First-principles data

With GGA-PBE, we obtain for HfO$_4$V [I$\bar{4}$m2] a unit cell volume of 151.1 Å³, a number of atoms in the cell of 12 and a volume per atom of 12.59 Å³. With GGA-PBEsol, we obtain for BeCaSSe [P3m1] a unit cell volume (4 atoms) of 90.14 Å³ and a volume per atom of 22.54 Å³.